Computed values

Calculations on Gd<sub>2</sub>NiO<sub>4</sub> (gadolinium nickel oxide) (I4/mmm) with r²SCAN+U yield a cell volume of 171.9 Å³ and a number of atoms in the cell of 14.

With PBEsol, we obtain for Sr<sub>2</sub>HfTiO<sub>6</sub> (strontium hafnium titanium oxide) (P4/m) a volume of the conventional unit cell of 126.8 Å³ and a number of formula units Z of 1.

Calculations on FrK<sub>5</sub>Br<sub>6</sub> (francium potassium bromide) (C2/m) with r²SCAN+rVV10 yield a volume of the conventional unit cell of 901.0 Å³ and a number of formula units Z of 2.

Calculations on Cs<sub>2</sub>HfF<sub>6</sub> (cesium hafnium fluoride) (Fm-3m) with HSE06 yield a unit-cell volume of 819.8 Å³ and a number of atoms in the cell of 36.

With LDA, we obtain for InSnSb (F-43m) a unit cell volume of 365.8 Å³, a number of formula units Z of 4 and a volume per atom of 30.48 Å³.

Calculations on SiO<sub>2</sub> (Pna2<sub>1</sub>) with PET-OMAD-S (machine-learned potential) yield a unit cell volume of 182.2 Å³ and a number of atoms in the cell of 12.

With PBEsol, we obtain for GdC2 (C2/c) a volume of the unit cell of 168.5 Å³ and a number of formula units Z of 4.

With PBEsol, we obtain for ScNbPt2 (Amm2) a unit cell volume (8 atoms) of 134.7 Å³.

With PBE, we obtain for K<sub>5</sub>CuSb<sub>2</sub> (potassium copper antimonide) (R-3m) a volume of the unit cell (hexagonal axes) of 886.3 Å³ and a number of formula units Z of 3.

With PET-OMat-S (machine-learned potential), we obtain for wurtzite HgS a unit cell volume (Z = 2) of 108.1 Å³.

With HSE06, we obtain for Zn<sub>3</sub>MoO<sub>6</sub> (zinc molybdenum oxide) (R-3) a unit cell volume (hexagonal axes, Z = 6) of 661.6 Å³.

With r²SCAN, we obtain for Zr<sub>3</sub>C (zirconium carbide) (Immm) a volume of the unit cell of 154.6 Å³, a number of atoms in the cell of 8 and a volume per atom of 19.32 Å³.

Calculations on TiW<sub>3</sub>N<sub>4</sub> (titanium tungsten nitride) (C2) with r²SCAN yield a cell volume (Z = 2) of 159.5 Å³.

Calculations on KOsOCl<sub>4</sub> (P-1) with r²SCAN+D3(BJ) yield a conventional cell volume of 154.1 Å³ and a number of formula units Z of 1.

Calculations on Tl<sub>2</sub>ZnSnSe<sub>4</sub> (thallium zinc tin selenide) (I-42m) with LDA yield a volume of the conventional unit cell of 397.7 Å³ and a number of formula units Z of 2.

With r²SCAN+rVV10, we obtain for Sc2Pd5Bi3 (P4/mmm) a volume of the unit cell of 221.0 Å³ and a number of formula units Z of 1.